DFT results

With MACE-MPA-0 (machine-learned potential), we obtain for Ga₃SbN₃As [P3m1] (lattice parameters set to Ga₃AlN₃As values) (remark: without LO-TO splitting) a highest-frequency Γ mode without LO–TO splitting of 726 cm⁻¹.
With r2SCAN meta-GGA, we obtain for the Ir-Cu compound IrCu₂ [C2/m] a mean Ir-site bond distance (CN = 12) of 2.612 Å.
Calculations on potassium rhodium fluoride (KRhF₆) [R-3m] with r2SCAN meta-GGA yield a Rh–F nearest-neighbor distance of 1.87 Å and a K–F nearest-neighbor distance of 2.83 Å.
Calculations on a copper substitutional on palladium (Cu(Pd)) (site 5 of 7) in Pd-Ag compound Pd₁₃Ag₃ [Amm2] (site fraction 1/26) with SevenNet-0 (machine-learned potential) yield a substitution energy of -0.1 eV.
Calculations on the Tl-Pb compound Tl₈Pb [I4/mmm] with r2SCAN meta-GGA yield a main component Vzz of the EFG tensor at Pb of 7.87 ×10²¹ V/m² and an electric field gradient asymmetry η at the lead nucleus of 0.00.
Calculations on BeNa₂GeO₄ [I-4] with r2SCAN meta-GGA yield a formation energy per atom of -2.2 eV atom⁻¹.
With r²SCAN+rVV10 with HSE06 band edges, we obtain for P-3m1 MgBr2(0001) on P42/mnm SnO2(110), fit 3 a valence band offset of MgBr₂ with respect to SnO₂ of 1.07 eV and a conduction band offset of MgBr₂ with respect to SnO₂ of 3.68 eV.
Calculations on calcium gold germanide (Ca₄Au₅Ge₃) [Cm] with r2SCAN meta-GGA yield a N(EF) with SOC of 0.35 per eV per atom.